MgSiO₃ (space group Fmmm) / r2SCAN / total magnetic moment: 0.00 μB per formula unit